Calculated properties

silver monofluoride [P6_3/mmc] by r2SCAN → energy above hull (E_hull) 0.0 meV per atom, cohesive energy (E_coh) 3.03 eV atom⁻¹, density 7.43 g/cm^3; vs expt.: AgF (Fm-3m): cohesive energy 571 kJ/mol (heats of formation); AgF (rock salt (B1), Fm-3m): density 7.076 g/cm³
Mg2InVO6 [R3] by r2SCAN → energy above hull (E_hull) 102 meV per atom, cohesive energy (E_coh) 5.26 eV atom⁻¹, density 4.85 g/cm^3